Computed values

r2SCAN+U gives VSb$_3$(PO$_4$)$_6$ (#146) a shear modulus of 49.0 GPa, an E of 120 GPa, a Poisson's ratio ν of 0.22, a ρ$_{calc}$ of 3.68 g/cc, a K of 71.1 GPa and a universal anisotropic index of 0.47.

r2SCAN+rVV10 gives KGe$_2$N$_3$ (#36) a ρ$_{calc}$ of 4.81 g/cc, a ΔE vs. competing phases of -87 meV/atom and an atomisation energy per atom of 4.22 eV atom⁻¹.

r2SCAN+rVV10 gives Mo(110)/Mo$_2$C(111) a separation work of 4.38 J m⁻², an effective work of adhesion min(W$_{sep}$, 2γ_metal) of 4.38 J m⁻², a contact angle θ of 73 degrees and an interface spacing of 1.69 Å.

r2SCAN meta-GGA gives TlCdF$_3$ (#161) a computed band gap E$_g$ of 4.4 eV.

r2SCAN shifted to the HSE06 gap predicts that BaGaIrO$_6$ (#149) has a long-wavelength refractive index of 2.55, an ion-clamped dielectric constant of 6.53, a n(589 nm) of 2.72, an optical birefringence (λ → ∞) of 0.323, an optical birefringence at 589 nm of 0.345 and an energy at which direct absorption first reaches 1 per micrometre of 1.52 eV.

r2SCAN+rVV10 gives cubic ZnS(110) with a monoclinic Pt$_3$Si(10$\bar{1}$) overlayer (remark: this method failed a lab check: work of separation) an ideal work of separation (W$_{sep}$) of 1.45 J m⁻².

r2SCAN meta-GGA gives Li2Sc3Zr5N9 (Pm) a ρ$_{calc}$ of 5.63 g/cc, a ΔE vs. competing phases of 27 meV/atom, an atomisation energy per atom of 6.42 eV atom⁻¹ and a density of states at the Fermi level of 0.17 per eV per atom.

r2SCAN meta-GGA gives Ba$_2$Mg$_{16}$Zn (#160) a distance between the nearest magnesium and zinc atoms of 2.92 Å, a nearest-neighbour Mg–Mg distance of 3.01 Å, a distance between the nearest barium and zinc atoms of 3.57 Å and a distance between the nearest barium and magnesium atoms of 3.75 Å.